Calculated properties

Task: estimate the HSE06 result for Rb2KEuI6 (C2/m).
Answer: computed bandgap energy 0.64 eV

Task: estimate the PBEsol+DMFT result for the (100) surface of SrRuFeGe2 (I-4m2) (6.1 Å slab).
Answer: max. long-lived d moment (PM state) 2.348 μ_B and largest instantaneous d-shell magnetic moment 2.629 μ_B